First-principles data

According to DFT-PBEsol, C54 TiGe2 (space group Fddd) has an E_f of -0.53 eV atom⁻¹.
At the r²SCAN+rVV10 level, an Ac(111) (Fm-3m)/Ru(0001) (P63/mmc) junction shows a separation work of 3.31 J/m², a shortest nearest-neighbour distance across the interface of 2.76 Å and a contact potential difference of -2.01 eV.